Calculated properties

formula  space group  theory  result
SI₂O₆  C2/c, #15  r2SCAN+rVV10  exfoliation energy 18.0 meV/Å²; exfoliation energy 71 meV/atom; layer ionisation energy 7.62 eV
TlBrF₂  C2/m, #12  r2SCAN+rVV10  field gradient Vzz (Tl) 10.8 ×10²¹ V/m²; field gradient's asymmetry (Tl) 0.06; field gradient Vzz (Br) -38.4 ×10²¹ V/m²; field gradient's asymmetry (Br) 0.22; quadrupole coupling size (Br) 287 MHz; highest NQR line (Br) 144 MHz